Calculated properties

ordered Ga0.5Al0.5BAsP (Pm, monoclinic) was studied in DFT-LDA, where its unit-cell volume (8 atoms) equals 132.4 Å³.
Within PET-OMAD-S (machine-learned potential), AlPt6Zn8 (R-3, rhombohedral) is found to have a unit-cell volume (hexagonal axes, 45 atoms) of 711.9 Å³.
Within MACE-MPA-0+D3(BJ) (machine-learned potential), AsBiK2Li4 (Pmm2, orthorhombic) is found to have a unit-cell volume (Z = 1) of 196.6 Å³.
Within DFT (PBEsol), Hf3TiO8 (I-42m) is found to have a unit-cell volume (24 atoms) of 255.7 Å³.
zinc hexafluorozirconate (ZnZrF6) (R-3, rhombohedral) was studied in CHGNet 0.3.0 (machine-learned potential), where its unit-cell volume (hexagonal axes, 24 atoms) equals 404.3 Å³ and its volume per atom equals 16.85 Å³.
Pt4S3Se3Te2 (Pm, monoclinic) was studied in DFT-LDA, where its unit-cell volume equals 243.5 Å³ and its number of formula units Z equals 1.
NiC (P-3m1) was studied in r²SCAN+rVV10, where its unit-cell volume equals 80.72 Å³ and its number of formula units Z equals 4.
CrNb4S16Ta19 (Pm, monoclinic) was studied in r²SCAN+rVV10, where its unit-cell volume (40 atoms) equals 720.4 Å³.
Within r²SCAN+U, CoK3O4 (I-43m, cubic) is found to have a unit-cell volume of 272.6 Å³, a number of atoms in the cell of 16 and a volume per atom of 17.04 Å³.
InBNAs (P-6m2) was studied in PBE+D3(BJ), where its unit-cell volume equals 73.05 Å³ and its number of atoms in the cell equals 4.
Within r2SCAN meta-GGA, double perovskite Ba2CoO6Re is found to have a unit-cell volume (Z = 4) of 524.8 Å³.
Within PET-MAD-S 1.6 (machine-learned potential), C3NbTi2W3 (P3m1, trigonal) is found to have a unit-cell volume (Z = 1) of 114.4 Å³.